DFT results

DFT (PBEsol) gives zirconium germanate [Cmmm, No. 65] a bulk modulus of 218 GPa. Experimentally, ZrGeO4 (I41/a) has a bulk modulus of 238 GPa.

r2SCAN meta-GGA gives Sc3GeC [Pm-3m] a bulk modulus of 112 GPa.

r²SCAN+U gives Ti6TaV3O22 [P1, No. 1] a bulk modulus of 162 GPa.

r²SCAN+rVV10 predicts that TlAlS2 [C2/c, No. 15] has a bulk modulus of 40 GPa.

r2SCAN meta-GGA gives ScCoAl4 [Pmma, No. 51] a bulk modulus of 110 GPa.

r2SCAN meta-GGA predicts that TaP3 [Imm2, No. 44] has a bulk modulus of 141 GPa.

r2SCAN meta-GGA predicts that YMg2Pd4Zn [R-3m, No. 166] has a bulk modulus of 101 GPa.

r2SCAN meta-GGA predicts that CaIrAl [Pbcm, No. 57] has a bulk modulus of 85 GPa.

r2SCAN meta-GGA gives NaNbO2F2 [P21/c, No. 14] a bulk modulus of 49 GPa.

r2SCAN meta-GGA predicts that TaPd12 [Im-3, No. 204] has a bulk modulus of 171 GPa.

r2SCAN meta-GGA gives CaTiTeO6 [P-31c, No. 163] a bulk modulus of 111 GPa.

r2SCAN meta-GGA gives L12-ordered CoPt3 a bulk modulus of 244 GPa.